Calculated properties

| compound | symmetry | case | theory | remark | result |
|---|---|---|---|---|---|
| CaV$_{0.5}$Rh$_{1.5}$O$_4$ | No. 62 | randomly mixed alloy | r²SCAN+U | - | mean abs. μ$_{spin}$ in V spheres 1.48 Bohr magnetons |
| Y3Si6N11 | P4bm | - | r2SCAN meta-GGA | signs depend on the cell's orientation | piezoelectric strain tensor component d$_{15}$ -8.8 pC/N; piezoelectric strain tensor component d$_{31}$ -0.6 pC/N; piezoelectric strain tensor component d$_{33}$ -4.3 pC/N |
| Ge$_3$Si | No. 115 | ε_[001] = +1.5%, uniaxial | Tersoff (force field) | - | volume 22 Å³/atom |
| SrPdPuSe3 | Cmcm | - | r2SCAN meta-GGA | - | calculated fundamental gap including spin–orbit effects 0.00 eV |
| Mg$_3$Ag$_2$Au$_4$ intermetallic | No. 15 | - | r2SCAN meta-GGA | - | principal component of the electric field gradient at the silver site -5.40 ×10²¹ V/m²; EFG asymmetry parameter η at the Ag site 0.82 |
| Rb$_2$Cu$_2$NpTe$_4$ (rubidium copper neptunium telluride) | No. 12 | - | r²SCAN+rVV10 | - | abs(C$_Q$) for Cu 6.42 MHz; highest pure quadrupole resonance frequency of copper 3.46 MHz |
| Mn$_3$Al$_5$ intermetallic | No. 139 | - | r2SCAN meta-GGA | - | maximum local magnetic moment 3.16 Bohr magnetons; μ$_{0M}$ 0.29 T; absolute value of the spin polarization at E$_F$ 24 %; energy change from FM to the most stable non-FM ordering -41 meV per magnetic atom |
| 1T-titanium disulphide | - | hole carriers | r²SCAN + spin-orbit coupling | The undoped crystal's own electrons and holes change the coefficient by 10 μV/K or more up to 10¹⁹ per cm³ at 300 K, up to 10²⁰ at 600 K and up to 10²⁰ at 900 K, and the second set's often at heavier doping and lower temperature too. Those values hang on the gap, and on giving electrons and holes the same relaxation time. r2SCAN usually makes a gap too narrow. HSE06 gives these bands a gap of 0.57 eV | maximum S²σ/τ at room temperature for abs(S) ≥ 100 μV/K 16 ×10¹⁰ W/(m K² s) |
| CsNaSn$_2$I$_6$ (cesium sodium tin iodide) | No. 146 | - | r²SCAN+rVV10 | - | volume 44 Å³/atom |
| amorphous ZrO2 | - | Ti on Zr's site, mean over sites | HSE06 hybrid DFT | this method missed its lab check; a learned potential made the glass; only 1 of 6 sites gave a value | vertical trap level above the valence band edge for q = -1 → -2 5.28 eV; vertical defect level below E$_c$, charge state -1 to -2 -0.30 eV |
| magnesium-copper-gold glass (70 at.% Mg, 21 at.% Cu and 9 at.% Au) | - | - | r2SCAN meta-GGA | a learned potential made the glass; this method failed its lab check | κ$_{total}$ at room temperature 11.2 W/m·K; electronic thermal conductivity κ$_e$ at room temperature 10.7 W/m·K; phononic thermal conductivity k$_{ph}$ at room temperature 0.48 W/m·K |
| HfZrAl$_6$ intermetallic | No. 107 | - | r2SCAN meta-GGA | - | shear modulus 91.2 GPa; elastic modulus (E) 215 GPa; Poisson ratio 0.18; D$_{calc}$ 5.26 g/cm^3; bulk modulus 112 GPa; universal elastic anisotropy index 0.08 |
| Ga(010) contact to monolayer ZrSe$_2$ | - | - | r²SCAN+rVV10 | - | work per unit area to rigidly separate the interface 0.786 J/m^2; interface distance d 2.489 angstrom; contact work function 4.778 eV; vacuum level shift on adding the 2D layer 0.250 eV |
| BaLaPd$_6$Au$_4$ intermetallic | No. 71 | - | WC | - | volume 19 Å³/atom |
| Tl4TiSe4 | P21/c | - | r²SCAN+rVV10 shifted to the HSE06 gap | - | calculated absorption threshold measured from the band-gap energy 0.05 eV; direct absorption onset at α = 10 μm⁻¹ 2.84 eV; α$_{direct}$ at λ = 589 nm 0.00 per μm; η$_{max}$ of an ideal 0.5 μm thick solar cell (direct transitions only) 9.0 % |
| SnF4 | I4/mmm | - | r²SCAN+rVV10 | - | m$_e$* (DOS) 0.57 m0; conduction-band effective DOS at room temperature 1.1e+19 cm^-3; hole effective mass m$_h$* 3.8 m0; hole density-of-states effective mass 8.8 m0; N$_V$ (300 K) 6.5e+20 cm^-3; energy offset between the first and second valence bands 0.00 eV |
| WNiP (tungsten nickel phosphide) | No. 189 | ε_[0001] = -1.2%, uniaxial | r2SCAN meta-GGA | - | volume 12 Å³/atom |
| FeSnSi (iron tin silicide) | No. 139 | - | AM05 | - | electronic density of states near the Fermi level (within about 0.4 eV) 0.630 states/eV per atom; spin polarisation near the Fermi level 17.82 %; largest atomic spin magnetic moment 0.342 Bohr magnetons |
| TaW$_7$ intermetallic | No. 123 | neutral tantalum vacancy, μ_Ta at the Ta-rich limit | r2SCAN meta-GGA | ends as W on Ta's site beside a vacancy of W | unrelaxed defect formation energy 4.78 eV; change in total magnetic moment 0.0 Bohr magnetons |
| EuGe$_2$InO$_7$ | No. 5 | - | r2SCAN meta-GGA | - | energy above the hull (EAH) 19 meV atom⁻¹; cohesive energy E$_c$ 5.09 eV per atom; D$_{calc}$ 5.79 g/cm^3 |
| FrCuNiF$_6$ (francium copper nickel fluoride) | No. 74 | - | HSE06 hybrid DFT | - | calculated bandgap 0.9 eV |
| Al$_3$InP$_3$Sb | No. 156 | at the lattice parameters of GaAl$_3$P$_3$Sb | HSE06 hybrid DFT | - | lowest ω$_{opt}$(Γ) (< 0 if imaginary) 46.18 cm⁻¹ |
| CaMnBr4 | C2/m | - | r²SCAN+U+rVV10 | - | hole effective mass along the b axis 1.3 m0; m* of holes at 29° from the normal to (100) 5.6 m0 |
| CaHgF$_5$ (calcium mercury fluoride) | No. 15 | - | r2SCAN meta-GGA | - | m$_e$* 8.60 m0 |
| chalcopyrite zinc silicon diarsenide | - | 3d core orbital of arsenic, reference: arsenic, in space group 166 | r2SCAN meta-GGA | - | core-level binding energy referenced to the VBM 40.60 eV; core-level binding energy shift -1.10 eV; core-level shift in the initial-state approximation -1.49 eV; screening contribution to ΔE$_B$ 0.39 eV |
| NaZnInCl$_6$ (sodium zinc indium chloride) | No. 163 | - | r²SCAN+rVV10 | - | volume 24 Å³/atom |
| vanadium(IV) oxyfluoride | No. 14 | - | r²SCAN+U | - | ΔE to next VB (same spin) 0.00 eV |
| LaNi4As2 | R-3m | - | r2SCAN meta-GGA | - | abs(C$_Q$) for As 41.8 MHz; highest pure quadrupole resonance frequency of arsenic 20.9 MHz |
| BaPtAu4 | Cmmm | at 2 GPa | r2SCAN meta-GGA | - | lowest ω$_{opt}$(Γ) (< 0 if imaginary) 50.18 cm⁻¹ |
| Ta(110) deposited on Sr-terminated SrHfO$_3$(101) (orthorhombic perovskite type) | - | - | r²SCAN+rVV10 | - | interface spacing 2.44 angstrom |
| CCrNiSi$_2$Y$_2$ | No. 8 | - | r2SCAN meta-GGA | - | shear modulus 80.8 GPa; elastic modulus (E) 199 GPa; Poisson ratio 0.23; D$_{calc}$ 5.31 g/cm^3; bulk modulus 124 GPa; universal elastic anisotropy index 0.32 |
| LaRhAu$_2$ intermetallic | No. 15 | - | r2SCAN meta-GGA | - | unscreened plasma frequency 3.11 eV; r.m.s. Fermi speed 4.57 ×10⁵ m/s; product of electrical resistivity ρ and carrier mean free path λ 25.4 ×10⁻¹⁶ Ω m²; ħω_p,min 2.70 eV; maximum plasma frequency 3.41 eV; ρ × λ (best axis) 21.5 ×10⁻¹⁶ Ω m² |